Computed values

crystal, symmetry, functional, L* (CIELAB colour), CIELAB a*, yellowness (b*), CIELAB chroma
Ta₆MoIr, "I4/mmm, No. 139", r2SCAN, 79, 1, 2, 2
Ru₂TaIn, "P4/mmm, No. 123", r2SCAN, 79, -3, -1, 3
Cu6SnWS8, P-4m2, r2SCAN, 67, -2, -2, 3
Zr₅Ru₆Ga, "Immm, No. 71", r2SCAN, 76, 2, -1, 2
BaMg11Ag, C2/m, r2SCAN, 92, 0.00, 0.00, 0.00
MoAl₃, "C2/m, No. 12", r2SCAN, 77, -1, -1, 1
C14 TiCr₂, "P6₃/mmc, No. 194", r2SCAN, 82, 0.00, 1, 1
La₃Ni₄Si₄, "Immm, No. 71", r2SCAN, 72, 1, 2, 2